r²SCAN gives trigonal Au2In6Sn [P-3m1, no. 164] a conventional cell volume of 231.7 Å³, a number of atoms in the cell of 9 and a volume per atom of 25.74 Å³.

r²SCAN+rVV10 predicts that SrAl2Te4 [I422] has a conventional cell volume (14 atoms) of 462.0 Å³.

r²SCAN+rVV10 predicts that tetragonal PtZnSi4N4 [P42/mcm, no. 132] has a conventional cell volume of 569.3 Å³ and a number of formula units Z of 2.

r²SCAN gives monoclinic TbTh2Al6 [C2/m, no. 12] a conventional cell volume of 414.2 Å³ and a number of formula units Z of 2.

r²SCAN+rVV10 gives tetragonal RhAsO4 [I41md, no. 109] a conventional cell volume of 237.8 Å³ and a number of formula units Z of 4.

r²SCAN predicts that EuGdLuO4 [Cmc21] has a conventional cell volume of 406.6 Å³ and a number of atoms in the cell of 28.

MACE-MPA-0+D3(BJ) (machine-learned potential) gives monoclinic CdHgSe2 [Cm, no. 8] a conventional cell volume of 704.1 Å³, a number of atoms in the cell of 24 and a volume per atom of 29.34 Å³.

PET-OMat-S (machine-learned potential) predicts that rhombohedral Pd2Te3 [R-3m, no. 166] has a conventional cell volume (hexagonal axes, Z = 6) of 736.3 Å³.

r²SCAN predicts that tetragonal V5Cr4Zn [P4/mmm, no. 123] has a conventional cell volume of 124.6 Å³, a number of atoms in the cell of 10 and a volume per atom of 12.46 Å³.

r²SCAN gives Na2SnGeTe4 [Fmm2] a conventional cell volume of 1189 Å³, a number of atoms in the cell of 32 and a volume per atom of 37.16 Å³.

SevenNet-l3i5 (machine-learned potential) gives MgNi2Ga [P4/mmm] a conventional cell volume (Z = 1) of 51.83 Å³.

HSEsol gives cubic RbPaS3 [Pm-3m, no. 221] a conventional cell volume (Z = 1) of 140.5 Å³ and a volume per atom of 28.10 Å³.